First-principles data

- MoIrNi [P21/m]: MACE-MPA-0 (machine-learned potential) unit-cell volume 81.86 Å³, number of formula units Z 2
- BaLuAgSe3 [Cmcm]: HSE06 unit-cell volume (Z = 4) 639.7 Å³
- Ta<sub>3</sub>Cr<sub>5</sub> [No. 123]: AM05 unit-cell volume 108.8 Å³, number of formula units Z 1
- CuAgCoBr4 [I-4]: r2SCAN+rVV10 unit-cell volume 371.1 Å³, number of formula units Z 2
- WFe<sub>2</sub>Al [No. 225]: PBEsol unit-cell volume (16 atoms) 194.1 Å³
- TaRhPtZn [No. 119]: r²SCAN unit-cell volume (8 atoms) 119.1 Å³
- MgCO<sub>3</sub>·5H<sub>2</sub>O [No. 2]: r2SCAN+rVV10 unit-cell volume 315.6 Å³, number of formula units Z 2, volume per atom 7.890 Å³
- MoPt<sub>2</sub>Se<sub>6</sub> [No. 12]: rev-vdW-DF2 unit-cell volume 380.9 Å³, number of atoms in the cell 18